Simulation summary

Within r2SCAN, tetragonal Pd5ScLaSi2 (space group No. 123) is found to have an interband ε2 (0.5 eV) of 40, an interband ε2 (0.75 eV) of 46, an interband ε2 (1 eV) of 39, an interband ε2 (1.25 eV) of 32, an interband ε2 (1.5 eV) of 26 and an interband ε2 (2 eV) of 26.